| Crystal | Space group | Case | Method | Remark | Result |
|---|---|---|---|---|---|
| silver copper vanadium selenide (AgCu$_2$VSe$_4$) | P-42m | at 600 K | r²SCAN | - | κ$_L$ along a in a single 100 nm grain 1.1 W/mK; intragranular κ$_{lat}$ along the b axis (grain size 100 nm) 1.1 W/mK; κ$_L$ ∥ c (within one 100 nm grain) 0.77 W/mK |
| manganese iron silicide (Mn$_3$FeSi$_4$) | R3 | - | r²SCAN | - | 15 component of the elastic stiffness tensor in Voigt notation 3.1 GPa |
| Ga$_4$CO$_4$ | Cmc2$_1$ | - | GGA-PBEsol | doubtful | hole effective mass (harmonic mean over directions) 0.791 m_0 |
| Sr$_6$Te$_3$Se$_2$S | C2/m | - | r2SCAN+rVV10 shifted to the HSE06 gap | - | static index of refraction (electronic only) 2.26; ion-clamped dielectric constant 5.10; n(589 nm) 2.40; Δn (long-wavelength limit) 0.006; optical birefringence at 589 nm 0.001; photon energy hν at the 1 per micron onset of direct absorption 3.14 eV |